Calculated properties

NbRuSb half-Heusler by r2SCAN meta-GGA => vibrational entropy (50 K) 6.0 J/(mol K), vibrational entropy (100 K) 26.4 J/(mol K), vibrational entropy (200 K) 64.8 J/(mol K), vibrational entropy (298 K) 91.8 J/(mol K), vibrational entropy (600 K) 142.2 J/(mol K), vibrational entropy (1000 K) 180.0 J/(mol K)
Ba3B2Se6 (C2/m) by r2SCAN+rVV10 => vibrational entropy (50 K) 89 J/(mol K), vibrational entropy (100 K) 198 J/(mol K), vibrational entropy (200 K) 341 J/(mol K), vibrational entropy (298 K) 434 J/(mol K), vibrational entropy (600 K) 613 J/(mol K), vibrational entropy (1000 K) 750 J/(mol K)
ZnAs (P-1) by r2SCAN meta-GGA => vibrational entropy (50 K) 11.6 J/(mol K), vibrational entropy (100 K) 29.8 J/(mol K), vibrational entropy (200 K) 57.6 J/(mol K), vibrational entropy (298 K) 76.0 J/(mol K), vibrational entropy (600 K) 109.8 J/(mol K), vibrational entropy (1000 K) 135.2 J/(mol K)
NiMnTeS (R3m) by r2SCAN+rVV10 => vibrational entropy (50 K) 18.4 J/(mol K), vibrational entropy (100 K) 49.2 J/(mol K), vibrational entropy (200 K) 101.2 J/(mol K), vibrational entropy (298 K) 136.8 J/(mol K), vibrational entropy (600 K) 204.0 J/(mol K), vibrational entropy (1000 K) 254.4 J/(mol K)
Rb2PtH4 (P42/mnm) by r2SCAN meta-GGA => vibrational entropy (50 K) 42.7 J/(mol K), vibrational entropy (100 K) 86.8 J/(mol K), vibrational entropy (200 K) 142.1 J/(mol K), vibrational entropy (298 K) 180.6 J/(mol K), vibrational entropy (600 K) 263.9 J/(mol K), vibrational entropy (1000 K) 338.1 J/(mol K)
Hf2Ni2InBi (I-42d) by r2SCAN meta-GGA => vibrational entropy (50 K) 21.6 J/(mol K), vibrational entropy (100 K) 73.8 J/(mol K), vibrational entropy (200 K) 157.2 J/(mol K), vibrational entropy (298 K) 213.0 J/(mol K), vibrational entropy (600 K) 314.4 J/(mol K), vibrational entropy (1000 K) 390.6 J/(mol K)
BaPt2S4 (P21/m) by r2SCAN meta-GGA => vibrational entropy (50 K) 32.9 J/(mol K), vibrational entropy (100 K) 83.3 J/(mol K), vibrational entropy (200 K) 165.9 J/(mol K), vibrational entropy (298 K) 224.7 J/(mol K), vibrational entropy (600 K) 340.2 J/(mol K), vibrational entropy (1000 K) 427.7 J/(mol K)
Sr5Ca3Te8 (R-3m) by r2SCAN+rVV10 => vibrational entropy (50 K) 110 J/(mol K), vibrational entropy (100 K) 294 J/(mol K), vibrational entropy (200 K) 541 J/(mol K), vibrational entropy (298 K) 694 J/(mol K), vibrational entropy (600 K) 970 J/(mol K), vibrational entropy (1000 K) 1173 J/(mol K)
Ca2GaSbO6 (P21/c) by r2SCAN meta-GGA => vibrational entropy (50 K) 7 J/(mol K), vibrational entropy (100 K) 38 J/(mol K), vibrational entropy (200 K) 116 J/(mol K), vibrational entropy (298 K) 186 J/(mol K), vibrational entropy (600 K) 337 J/(mol K), vibrational entropy (1000 K) 459 J/(mol K)
Tb2O(SeO3)2 (P42/ncm) by r2SCAN meta-GGA => vibrational entropy (50 K) 18 J/(mol K), vibrational entropy (100 K) 65 J/(mol K), vibrational entropy (200 K) 158 J/(mol K), vibrational entropy (298 K) 235 J/(mol K), vibrational entropy (600 K) 400 J/(mol K), vibrational entropy (1000 K) 535 J/(mol K)
tetragonal Ca3Mn2Ge3O12 garnet by r2SCAN+U => vibrational entropy (50 K) 14 J/(mol K), vibrational entropy (100 K) 72 J/(mol K), vibrational entropy (200 K) 220 J/(mol K), vibrational entropy (298 K) 354 J/(mol K), vibrational entropy (600 K) 650 J/(mol K), vibrational entropy (1000 K) 892 J/(mol K)
vacancy-ordered double perovskite Rb2PdBr6 (Fm-3m) by r2SCAN+rVV10 => vibrational entropy (50 K) 92.7 J/(mol K), vibrational entropy (100 K) 200.7 J/(mol K), vibrational entropy (200 K) 338.4 J/(mol K), vibrational entropy (298 K) 423.9 J/(mol K), vibrational entropy (600 K) 578.7 J/(mol K), vibrational entropy (1000 K) 692.1 J/(mol K)